{"compound": "alpha-tin monosulfide", "system": "two-dimensional structure, 1 layer thick", "method": "vdW-DF-cx", "cleavage energy E_cl [J/m2]": 0.62}